Formula; Space group; Theory; Remark; Longitudinal sound velocity [km/s]; Transverse sound velocity [km/s]; Debye velocity [km/s]; θD [K]; Glass limit of κ_lat [W/m-K]
niobium gold carbide Nb4AuC3; P63/mmc; DFT (r2SCAN); metallic, and in good metals electrons carry most of the heat; 6.17; 3.09; 3.46; 437; 1.2